Computed values

Crystal	Space group	Theory	Result
MgZrPdAg	F-43m	r2SCAN meta-GGA	D(E) averaged from about 0.2 eV below to about 0.2 eV above EF 0.735 states/eV per atom; average Fermi velocity 4.272 10⁵ m/s
YPt₃B₂	P6/mmm	DFT-LDA	D(E) averaged from about 0.2 eV below to about 0.2 eV above EF 0.591 states/eV per atom